According to Boltzmann equation in PET-MAD, on a structure that the potential relaxed and DFT didn't, Zr<sub>5</sub>ThGe<sub>2</sub>O<sub>16</sub> (P2, monoclinic) (temperature: 300) has an average lattice thermal conductivity at 300 K from the Boltzmann transport equation with a machine-learned potential of 2.35 W/(m·K), a maximum directional lattice thermal conductivity κ<sub>lat</sub> at T = 300 K (BTE with MLIP force constants) of 3.02 W/(m·K), a phonon thermal conductivity κ<sub>ph</sub> in the direction where it is lowest, from the Boltzmann equation with an ML potential at 300 K of 1.44 W/(m·K), a ratio of maximum to minimum directional lattice thermal conductivity at 300 K from the Boltzmann transport equation with a machine learning interatomic potential of 2.09, a mean phonon thermal conductivity κ<sub>ph</sub> at 300 K for isotopically pure material (Boltzmann transport, machine-learned force field) of 2.36 W/(m·K) and a mean relative phonon linewidth at 300 K (BTE, machine-learning potential) of 2.98 %.
At the Boltzmann equation in PET-MAD, on a structure that the potential relaxed and DFT didn't level, Zr<sub>2</sub>Hf<sub>4</sub>Cs<sub>2</sub>O<sub>13</sub> (C2/m, monoclinic) (temperature: 300) shows an average lattice thermal conductivity at 300 K from the Boltzmann transport equation with a machine-learned potential of 3.70 W/(m·K), a mean relative phonon linewidth at 300 K (BTE, machine-learning potential) of 1.75 % and a coherence fraction κ<sub>C</sub>/κ<sub>L</sub> at 300 K (MLIP, BTE) of 8.29 %.
According to Boltzmann equation in PET-MAD, on a structure that the potential relaxed and DFT didn't, RuTiTe (F-43m, cubic) (temperature: 300) has an average lattice thermal conductivity at 300 K from the Boltzmann transport equation with a machine-learned potential of 18.61 W/(m·K), a maximum directional lattice thermal conductivity κ<sub>lat</sub> at T = 300 K (BTE with MLIP force constants) of 18.61 W/(m·K), a phonon thermal conductivity κ<sub>ph</sub> in the direction where it is lowest, from the Boltzmann equation with an ML potential at 300 K of 18.61 W/(m·K), a ratio of maximum to minimum directional lattice thermal conductivity at 300 K from the Boltzmann transport equation with a machine learning interatomic potential of 1.00, a mean phonon thermal conductivity κ<sub>ph</sub> at 300 K for isotopically pure material (Boltzmann transport, machine-learned force field) of 19.80 W/(m·K) and a mean relative phonon linewidth at 300 K (BTE, machine-learning potential) of 0.30 %.
According to Boltzmann equation in PET-MAD, on a structure that the potential relaxed and DFT didn't, osmium(IV) sulfide (Pa-3, cubic) (temperature: 300) has an average lattice thermal conductivity at 300 K from the Boltzmann transport equation with a machine-learned potential of 30.80 W/(m·K), a maximum directional lattice thermal conductivity κ<sub>lat</sub> at T = 300 K (BTE with MLIP force constants) of 30.80 W/(m·K), a phonon thermal conductivity κ<sub>ph</sub> in the direction where it is lowest, from the Boltzmann equation with an ML potential at 300 K of 30.80 W/(m·K), a ratio of maximum to minimum directional lattice thermal conductivity at 300 K from the Boltzmann transport equation with a machine learning interatomic potential of 1.00, a mean phonon thermal conductivity κ<sub>ph</sub> at 300 K for isotopically pure material (Boltzmann transport, machine-learned force field) of 32.27 W/(m·K) and a mean relative phonon linewidth at 300 K (BTE, machine-learning potential) of 0.48 %.